- Na2LiBi3S6 (C2/m): optB88-vdW volume of the unit cell 570.0 Å³, number of formula units Z 2
- tetragonal MnGa2Se4 (I-42m): hybrid DFT (HSE06) volume of the unit cell (Z = 2) 354.7 Å³